DFT results

Calculations on Sr₂ScRuO₆ (Fm3̄m) with DFT (LDA) (remark: not the ground state; doubtful) yield a conventional cell volume (Z = 4) of 486.7 Å³.
Calculations on LaYO₃ (P3m1) with DFT-PBEsol yield a cell volume V of 73.13 Å³, a number of formula units Z of 1 and a volume per atom of 14.63 Å³.
With DFT (r2SCAN), we obtain for Sc₆PtSb₂ (P6̄2m) a volume of the conventional unit cell (9 atoms) of 203.1 Å³.
With DFT (r2SCAN), we obtain for Mg5InAl (C2/c) a unit-cell volume (Z = 4) of 621.6 Å³.
With DFT (r2SCAN), we obtain for CaAg₄Al₂ (I4/mmm) a unit-cell volume (14 atoms) of 259.4 Å³.
With DFT-PBEsol, we obtain for L12 Fe₃Pt a cell volume V of 49.62 Å³, a number of atoms in the cell of 4 and a volume per atom of 12.40 Å³.
Calculations on GeP₂ (Pa3̄) with hybrid DFT (HSE06) yield a unit cell volume (Z = 4) of 207.8 Å³.
Calculations on WP (P6̄m2) with DFT-PBE yield a unit-cell volume (Z = 1) of 29.19 Å³.
Calculations on HgZn3Se2Te2 (Pmm2) with Stillinger-Weber (force field) yield a unit-cell volume of 214.2 Å³ and a number of formula units Z of 1.
With DFT (r2SCAN), we obtain for α-BiB3O6 (C2) a unit cell volume of 227.0 Å³ and a number of atoms in the cell of 20.
With DFT (r2SCAN), we obtain for GeSiS3 (P21/c) a volume of the unit cell of 510.8 Å³ and a number of atoms in the cell of 20.
Calculations on La₃NiRh₂InSn₂ (Amm2) with DFT (r2SCAN) yield a unit cell volume of 408.8 Å³ and a number of formula units Z of 2.
Calculations on Er2TeS (R3m) with r2SCAN+rVV10 yield a volume of the unit cell (hexagonal axes) of 283.2 Å³ and a number of formula units Z of 3.
With PBE+D3(BJ), we obtain for InBNBi (Cm) a unit-cell volume (Z = 2) of 151.5 Å³ and a volume per atom of 18.94 Å³.
With r2SCAN+rVV10, we obtain for ordered CsK₀.₅Rb₀.₅Se (P4̄m2) a volume of the unit cell of 267.7 Å³ and a number of atoms in the cell of 6.
With DFT (r2SCAN), we obtain for LaTiN₂ (Pmmn) a unit cell volume (Z = 2) of 111.9 Å³.
With DFT-PBEsol, we obtain for MgZn₄S₃Te₂ (Imm2) a unit cell volume of 464.4 Å³ and a number of formula units Z of 2.
With DFT (r2SCAN), we obtain for ZrCu₃Si₂ (C2/m) a cell volume V (Z = 4) of 335.3 Å³.
With DFT (r2SCAN), we obtain for HfIrSn (F4̄3m) a volume of the conventional unit cell of 253.9 Å³, a number of formula units Z of 4 and a volume per atom of 21.15 Å³.
With DFT (r2SCAN), we obtain for LaP5 (P21/m) a volume of the conventional unit cell (24 atoms) of 525.8 Å³.
Calculations on α-Li₂O with DFT-PBEsol yield a conventional cell volume of 96.42 Å³ and a number of formula units Z of 4.
Calculations on Sc₃SbO₇ (C222₁) with DFT-PBEsol yield a unit cell volume (Z = 4) of 502.0 Å³ and a volume per atom of 11.41 Å³.
With DFT (r2SCAN), we obtain for Au₅HgSi (P4/mmm) a volume of the unit cell of 126.8 Å³ and a number of atoms in the cell of 7.
With DFT (r2SCAN), we obtain for Cs₂NH₅ (Cm) a unit-cell volume of 330.1 Å³, a number of atoms in the cell of 16 and a volume per atom of 20.63 Å³.
With DFT (r2SCAN), we obtain for CsRu₂P₂ (I4/mmm) a unit cell volume (Z = 2) of 229.6 Å³.
With DFT-PBEsol, we obtain for TiV2CN2 (Cm) a unit-cell volume of 107.6 Å³ and a number of atoms in the cell of 12.
With SevenNet-l3i5 (machine-learned potential), we obtain for Pd₅NiGe₃ (Amm2) a unit cell volume of 269.3 Å³, a number of atoms in the cell of 18 and a volume per atom of 14.96 Å³.
Calculations on YHfFe₂Co₂ (Imm2) with MACE-MPA-0 (machine-learned potential) yield a unit-cell volume of 178.7 Å³ and a number of atoms in the cell of 12.
With rVV10, we obtain for Mo₂TiVSe₈ (Pmm2) a unit cell volume of 257.7 Å³ and a number of atoms in the cell of 12.
With DFT-PBEsol, we obtain for Pb₂HfS₄ (Pbam) a volume of the conventional unit cell (14 atoms) of 334.4 Å³.
Calculations on Hf₂Ta₂C₃N (Pmmm) with DFT-PBEsol yield a cell volume V of 91.29 Å³ and a number of formula units Z of 1.
Calculations on MgCdHg2S4 (I-42m) with hybrid DFT (HSE06) yield a unit cell volume of 399.4 Å³, a number of atoms in the cell of 16 and a volume per atom of 24.96 Å³.